Calculated properties

r²SCAN+rVV10 predicts that InBS3 [P21/c] has a ρ_calc of 3.57 g/cc, a decomposition energy ΔEd (compound minus competing phases) of 257 meV/atom and a cohesion energy of 4.00 eV per atom. r2SCAN meta-GGA gives Zr4Ag [I4/mmm] a net magnetization of 0.00 μB per atom. r²SCAN + spin-orbit coupling gives electrons in SrInTaO5 [C2/c] a S at carrier concentration 1e+18 cm⁻³ and T = 600 K of -490 μV/K, a S at carrier concentration 1e+19 cm⁻³ and T = 600 K of -295 μV/K and a S at carrier concentration 1e+20 cm⁻³ and T = 600 K of -123 μV/K. PBEsol+SOC predicts that MoAu3 [P63/mmc] has a near-Fermi-level density of states (DOS, window half-width ≈ 0.2 eV) of 1.087 states/eV per atom.